Computed values

K2PtTe3O12 (space group No. 166) was studied in r2SCAN, where its n(K 3p) per atom summed over filled states equals 6.0, its potassium 3p band centre (filled states only, valence band top at zero) equals -12.25 eV, its n(Pt 5d) per atom summed over filled states equals 7.5, its platinum 5d band centre (filled states only, valence band top at zero) equals -3.66 eV, its n(Te 5s) per atom summed over filled states equals 0.7 and its tellurium 5s band centre (filled states only, valence band top at zero) equals -10.73 eV. Pd8BiTe2 (palladium bismuth telluride) (space group No. 12) was studied in r2SCAN, where its n(Pd 4d) per atom summed over filled states equals 9.3, its DOS-weighted average of E − E_F over occupied Pd 4d states equals -2.84 eV, its n(Bi 6s) per atom summed over filled states equals 1.7, its DOS-weighted average of E − E_F over occupied Bi 6s states equals -11.48 eV, its n(Bi 6p) per atom summed over filled states equals 3.0 and its DOS-weighted average of E − E_F over occupied Bi 6p states equals -4.47 eV. Within r2SCAN, Mn2Pd3Sb (manganese palladium antimonide) (space group No. 164) is found to have a n(Sb 5p) per atom summed over filled states of 3.7 and a DOS-weighted average of E − E_F over occupied Sb 5p states of -4.34 eV. Within r2SCAN, MoFe2Pt5 intermetallic (space group No. 55) is found to have a n(Mo 4d) per atom summed over filled states of 5.2, a DOS-weighted average of E − E_F over occupied Mo 4d states of -3.11 eV, a n(Fe 3d) per atom summed over filled states of 6.4, a DOS-weighted average of E − E_F over occupied Fe 3d states of -3.74 eV, a n(Pt 5d) per atom summed over filled states of 8.9 and a DOS-weighted average of E − E_F over occupied Pt 5d states of -3.86 eV. BaLaPdS3 (space group Cmcm) was studied in r2SCAN+rVV10, where its n(Ba 5p) per atom summed over filled states equals 6.0, its DOS-weighted average of E − E_F over occupied Ba 5p states equals -12.54 eV, its n(La 5d) per atom summed over filled states equals 1.9, its n(La 4f) per atom summed over filled states equals 0.2, its DOS-weighted average of E − E_F over occupied La 4f states equals -1.49 eV and its n(Pd 4d) per atom summed over filled states equals 9.1. Within r2SCAN, YPd2Ge2 (yttrium palladium germanide) (space group No. 139) is found to have a n(Ge 4p) per atom summed over filled states of 3.0 and a DOS-weighted average of E − E_F over occupied Ge 4p states of -3.56 eV. Within r2SCAN, KCl2F8 (space group No. 97) is found to have a n(K 3p) per atom summed over filled states of 6.0, a DOS-weighted average of E − E_F over occupied K 3p states of -10.28 eV, a n(Cl 3p) per atom summed over filled states of 3.2, a DOS-weighted average of E − E_F over occupied Cl 3p states of -5.50 eV, a n(F 2p) per atom summed over filled states of 5.4 and a DOS-weighted average of E − E_F over occupied F 2p states of -2.85 eV. Tl2MnSiS4 (space group C2/c) was studied in r2SCAN+rVV10, where its n(S 3p) per atom summed over filled states equals 4.7 and its sulfur 3p band centre (filled states only, valence band top at zero) equals -2.65 eV. C8H8N2O4S2 (space group P21/c) was studied in r2SCAN+rVV10, where its n(N 2p) per atom summed over filled states equals 3.1, its nitrogen 2p band centre (filled states only, valence band top at zero) equals -6.06 eV, its n(S 3p) per atom summed over filled states equals 4.3 and its sulfur 3p band centre (filled states only, valence band top at zero) equals -1.29 eV. Within r2SCAN+rVV10, Fr2NaYbI6 (space group Fm-3m) is found to have a n(Yb 5d) per atom summed over filled states of 2.1, a n(Yb 4f) per atom summed over filled states of 13.3, a DOS-weighted average of E − E_F over occupied Yb 4f states of -1.59 eV, a n(I 5p) per atom summed over filled states of 5.5 and a DOS-weighted average of E − E_F over occupied I 5p states of -1.21 eV. Within r2SCAN, Ag2Zn7Al2 (space group C2/m) is found to have a n(Ag 4d) per atom summed over filled states of 9.8, a DOS-weighted average of E − E_F over occupied Ag 4d states of -6.08 eV, a n(Zn 3d) per atom summed over filled states of 10, a DOS-weighted average of E − E_F over occupied Zn 3d states of -8.09 eV, a n(Al 3p) per atom summed over filled states of 3.2 and a DOS-weighted average of E − E_F over occupied Al 3p states of -4.23 eV. V14MoIr (space group P4/mmm) was studied in r2SCAN, where its n(V 3d) per atom summed over filled states equals 4.0, its DOS-weighted average of E − E_F over occupied V 3d states equals -1.40 eV, its n(Mo 4d) per atom summed over filled states equals 5.5, its DOS-weighted average of E − E_F over occupied Mo 4d states equals -2.27 eV, its n(Ir 5d) per atom summed over filled states equals 7.8 and its DOS-weighted average of E − E_F over occupied Ir 5d states equals -3.92 eV. Na2RhO2F (space group No. 164) was studied in r2SCAN, where its n(Rh 4d) per atom summed over filled states equals 7.4, its rhodium 4d band centre (filled states only, valence band top at zero) equals -2.34 eV, its n(O 2p) per atom summed over filled states equals 5.0, its oxygen 2p band centre (filled states only, valence band top at zero) equals -4.34 eV, its n(F 2p) per atom summed over filled states equals 5.8 and its fluorine 2p band centre (filled states only, valence band top at zero) equals -4.92 eV. Within r2SCAN+rVV10, C30H40N2O2S4 (space group P-1) is found to have a n(C 2p) per atom summed over filled states of 2.8, a carbon 2p band centre (filled states only, valence band top at zero) of -5.74 eV, a n(H 1s) per atom summed over filled states of 0.7, a hydrogen 1s band centre (filled states only, valence band top at zero) of -5.90 eV, a n(O 2p) per atom summed over filled states of 4.7 and an oxygen 2p band centre (filled states only, valence band top at zero) of -4.21 eV. Ba2NiRhIn6 (space group R-3m) was studied in r2SCAN, where its n(Ba 5p) per atom summed over filled states equals 5.9, its DOS-weighted average of E − E_F over occupied Ba 5p states equals -14.32 eV, its n(Ni 3d) per atom summed over filled states equals 8.9, its DOS-weighted average of E − E_F over occupied Ni 3d states equals -2.24 eV, its n(Rh 4d) per atom summed over filled states equals 8.5 and its DOS-weighted average of E − E_F over occupied Rh 4d states equals -2.73 eV. Within r2SCAN, LuGaO3 (lutetium gallium oxide) (space group No. 185) is found to have a n(Lu 5d) per atom summed over filled states of 1.2, a lutetium 5d band centre (filled states only, valence band top at zero) of -2.60 eV, a n(Lu 4f) per atom summed over filled states of 14, a lutetium 4f band centre (filled states only, valence band top at zero) of -1.32 eV, a n(Ga 4s) per atom summed over filled states of 0.5 and a gallium 4s band centre (filled states only, valence band top at zero) of -5.57 eV.